At the r²SCAN with HSE06 band edges level, an O-site vacancy in bromellite (beryllia) (remark: further charges may be stable) shows an unpaired electron number in the q = +2 state of 0.00, an unpaired electron number in the q = +1 state of 1, an unpaired electron number in the q = 0 state of 0.00 and an unpaired electron number in the q = -2 state of 0.00. According to r²SCAN+rVV10 with HSE06 band edges, F incorporated on the Se sublattice in CsAsSe2 [#61] (Wyckoff site 8c, atomic coordinates 0.14, 0.03, 0.42) has an unpaired electron number in the q = +1 state of 0.00, an unpaired electron number in the q = 0 state of 1 and an unpaired electron number in the q = -1 state of 0.00. At the r²SCAN with HSE06 band edges level, Co vacancy in half-Heusler TaCoSn [F-43m] shows an unpaired electron number in the q = +3 state of 2, an unpaired electron number in the q = +2 state of 1 and an unpaired electron number in the q = +1 state of 0.00. At the r²SCAN with HSE06 band edges level, Li incorporated on the Zn sublattice in Y2ZnS4 [#62] (remark: further charges may be stable) shows an unpaired electron number in the q = 0 state of 1 and an unpaired electron number in the q = -1 state of 0.00. According to r²SCAN+rVV10 with HSE06 band edges, vanadium incorporated on the Zn sublattice in ordered Cd0.5Zn0.5Se [#8] (2a position with (x, y, z) = (0.49, 0, 0.48)) has an unpaired electron number in the q = +1 state of 2 and an unpaired electron number in the q = 0 state of 3. According to r²SCAN+rVV10 with HSE06 band edges, interstitial Cd in ordered Mg0.5Cd0.5Te [#115] (remark: further charges may be stable) has an unpaired electron number in the q = +2 state of 0.00, an unpaired electron number in the q = +1 state of 1 and an unpaired electron number in the q = 0 state of 0.00. At the r²SCAN+rVV10 with HSE06 band edges level, an Ag antisite on the Cd site in AgCd2InSe4 [#121] shows an unpaired electron number in the q = 0 state of 1 and an unpaired electron number in the q = -1 state of 0.00. According to r²SCAN with HSE06 band edges, an O antisite on the N site in Hf3O3N2 [#63] (remark: further charges may be stable) has an unpaired electron number in the q = +1 state of 0.00 and an unpaired electron number in the q = 0 state of 1. According to r²SCAN with HSE06 band edges, Si incorporated on the vanadium sublattice in orthorhombic bismuth orthovanadate has an unpaired electron number in the q = +2 state of 1, an unpaired electron number in the q = +1 state of 0.00 and an unpaired electron number in the q = -1 state of 0.00. At the r²SCAN with HSE06 band edges level, Fe incorporated on the Mg sublattice in MgHgZn2S4 [#121] shows an unpaired electron number in the q = +1 state of 5 and an unpaired electron number in the q = 0 state of 4. At the r²SCAN with HSE06 band edges level, an O-site vacancy in La2MgO4 [#139] (Wyckoff 4e, x = 0, y = 0, z = 0.18) (remark: further charges may be stable; The perfect crystal gains by a distortion that a defect or a carrier set off in another calculation, so it is probably unstable at 0 K, and these numbers are for the undistorted form) shows an unpaired electron number in the q = +2 state of 0.00 and an unpaired electron number in the q = +1 state of 1. At the r²SCAN with HSE06 band edges level, an In-site vacancy in Ag2InGaS4 [#82] (remark: further charges may be stable) shows an unpaired electron number in the q = +3 state of 0.00, an unpaired electron number in the q = +2 state of 1, an unpaired electron number in the q = +1 state of 0.00, an unpaired electron number in the q = -1 state of 2, an unpaired electron number in the q = -2 state of 1 and an unpaired electron number in the q = -3 state of 0.00. At the r²SCAN+rVV10 with HSE06 band edges level, Ni on Ge's site in K2GeAs2 [Ibam] shows an unpaired electron number in the q = +1 state of 1, an unpaired electron number in the q = 0 state of 0.00, an unpaired electron number in the q = -1 state of 1 and an unpaired electron number in the q = -2 state of 2. According to r²SCAN with HSE06 band edges, Si incorporated on the B sublattice in Ca4LaO(BO3)3 (LaCOB) [#8] (Wyckoff 4b, (x, y, z) = (0.31, 0.2, 0.76)) has an unpaired electron number in the q = +1 state of 0.00, an unpaired electron number in the q = 0 state of 1 and an unpaired electron number in the q = -1 state of 0.00. At the r²SCAN with HSE06 band edges level, Mg incorporated on the Y sublattice in YBS3O12 [#15] (remark: further charges may be stable) shows an unpaired electron number in the q = 0 state of 1 and an unpaired electron number in the q = -1 state of 0.00. At the r²SCAN with HSE06 band edges level, F on O's site in Sr6ZrO8 [Fm-3m] (site 24e at 0.21 0 0) (remark: further charges may be stable) shows an unpaired electron number in the q = +1 state of 0.00 and an unpaired electron number in the q = 0 state of 1.